Computed values

Compound  Case  Theory  Remark  Result
amorphous Sn33.33O66.67  C substitutional on O, mean over sites  HSE06  this method failed its lab check; a learned potential made the glass; only 1 of 6 sites gave a value  effective correlation energy U for charge state +1 -0.90 eV
amorphous Hf18.18Si18.18N18.18O45.45  Cl substitutional on O, mean over sites  HSE06  this method failed its lab check in oxides; a learned potential made the glass; only 2 of 6 sites gave a value  effective correlation energy U for charge state 0 -1.10 eV
amorphous Si42.86N57.14 (at.%)  vanadium substitutional on Si, mean over sites  HSE06  this method failed its lab check in oxides; a learned potential made the glass  effective correlation energy U for charge state 0 1.29 eV
amorphous Ti33.33O66.67  Co at an interstitial site, mean over sites  HSE06  this method failed its lab check; a learned potential made the glass  effective correlation energy U for charge state +2 2.20 eV
amorphous HfO2  Si on O's site, mean over sites  HSE06  this method failed its lab check; a learned potential made the glass  effective correlation energy U for charge state +1 -0.35 eV; effective correlation energy U for charge state 0 0.91 eV; effective correlation energy U for charge state -1 -0.20 eV
amorphous Y40O60  Si substitutional on Y, mean over sites  HSE06  this method failed its lab check; a learned potential made the glass; only 1 of 5 sites gave a value  effective correlation energy U for charge state 0 -1.39 eV
amorphous Ge33.33O66.67  Cl substitutional on O, mean over sites  HSE06  this method failed its lab check; a learned potential made the glass; only 1 of 6 sites gave a value  effective correlation energy U for charge state 0 -0.39 eV